Calculated properties

- Ca2SiO4 [P21/m]: r2SCAN+D3(BJ)-ATM calculated E_gap 5.0 eV